Computed values

Compound, Symmetry, Functional, Result
MnCu4In, F-43m, DFT (LDA), cell volume (Z = 4) 308.2 Å³
Nb2N3, "P-3m1, #164", PET-OMat-S (machine-learned potential), conventional cell volume 53.41 Å³; number of atoms in the cell 5
RhPd3Be4, Im-3m, DFT (r2SCAN), unit cell volume (Z = 2) 174.6 Å³
orthorhombic LaScO3, Pnma, MACE-MPA-0 (machine-learned potential), unit cell volume 270.7 Å³; number of formula units Z 4
Rh4MgCa3N4, "I4/mmm, #139", r2SCAN+D3(BJ)-ATM, unit-cell volume (Z = 2) 358.2 Å³
Ni3Cu3Mo2, "P-6m2, #187", DFT (PBEsol), cell volume (Z = 1) 95.87 Å³
YScAlN3, P3m1, DFT (PBE), unit cell volume (6 atoms) 69.43 Å³
WNb, "Pm-3m, #221", DFT (PBE), unit-cell volume (2 atoms) 34.04 Å³
Rb2PtS2, Immm, DFT (LDA), unit-cell volume (Z = 2) 244.4 Å³
PtIrO4, "Cmmm, #65", MACE-MPA-0 (machine-learned potential), unit cell volume (12 atoms) 134.6 Å³; volume per atom 11.21 Å³
FeCaAs2O6, "R3, #146", DFT (r2SCAN), unit cell volume (hexagonal axes) 432.1 Å³; number of atoms in the cell 30
WMoZrO8, "Cm, #8", DFT (PBEsol), cell volume V (Z = 2) 363.7 Å³
TaVWRu, P4mm, hybrid DFT (HSE06), conventional cell volume (Z = 1) 60.09 Å³; volume per atom 15.02 Å³
Li2MgGeO4 (lithium magnesium germanate), "Pmn21, #31", hybrid DFT (HSE06), conventional cell volume (Z = 2) 172.2 Å³
OsNbLi2O6, "R-3, #148", DFT (PBEsol), "volume of the conventional unit cell (hexagonal axes, 30 atoms) 310.8 Å³"
BeMgCsBr5, "P1, #1", hybrid DFT (HSE06), conventional cell volume 285.5 Å³; number of formula units Z 1
Ta4AlC3, P63/mmc, revPBE+D3, cell volume V (16 atoms) 198.7 Å³
Mn4SrO8, "P21/c, #14", DFT (r2SCAN), cell volume 602.2 Å³; number of atoms in the cell 52; volume per atom 11.58 Å³
GaRbSbH, "P3m1, #156", DFT (PBEsol), volume of the conventional unit cell 102.5 Å³; number of atoms in the cell 4
Sc4GeS3, I4/mmm, DFT (r2SCAN), volume of the conventional unit cell 296.6 Å³; number of formula units Z 2
K4Ag3F10, I4/mmm, DFT (r2SCAN), volume of the conventional unit cell (Z = 2) 566.4 Å³
CuBaSb, "Cmcm, #63", SevenNet-l3i5 (machine-learned potential), volume of the conventional unit cell 355.2 Å³; number of atoms in the cell 12
Pm3PrCe2N6, "C2/m, #12", DFT (r2SCAN), unit cell volume 398.9 Å³; number of atoms in the cell 24
Ga4Pt4La3, "Immm, #71", DFT (PBEsol), unit-cell volume (22 atoms) 454.1 Å³
Na2KAsS4, "I-42m, #121", DFT (r2SCAN), unit cell volume 415.7 Å³; number of atoms in the cell 16; volume per atom 25.98 Å³
Ge3C, P-3m1, TPSS, volume of the unit cell 145.4 Å³; number of atoms in the cell 8
Pb2HfGeO8, "Cmmm, #65", r2SCAN+rVV10, cell volume V (24 atoms) 295.6 Å³
CuYBaTe3, "Cmcm, #63", DFT (PBEsol), unit cell volume (Z = 4) 718.3 Å³
AlInCdS4, "I-4, #82", DFT (r2SCAN), cell volume V (Z = 2) 338.4 Å³
Ti2Sb, Pnma, MS0, conventional cell volume 223.5 Å³; number of formula units Z 4; volume per atom 18.62 Å³
GeSn4S5, "I4/mmm, #139", DFT (PBEsol), unit cell volume (20 atoms) 457.2 Å³
Pd2MnSc3, "Pmmm, #47", DFT (r2SCAN), volume of the conventional unit cell (12 atoms) 218.2 Å³; volume per atom 18.18 Å³